DFT results

C<sub>4</sub>H<sub>11</sub>N<sub>2</sub>O<sub>6</sub>P [P2<sub>1</sub>] / r²SCAN+rVV10 / principal EFG component V<sub>zz</sub> at the P site 3.84 ×10²¹ V/m² / EFG asymmetry parameter η at the P site 0.26
Hf<sub>3</sub>Pt<sub>12</sub>Sc [P4/mmm] / DFT (r2SCAN) / principal EFG component V<sub>zz</sub> at the Sc site 0.27 ×10²¹ V/m² / EFG asymmetry parameter η at the Sc site 0.00 / magnitude of C<sub>Q</sub>(Sc) 1.44 MHz / maximum scandium nuclear quadrupole resonance (NQR) frequency 0.308 MHz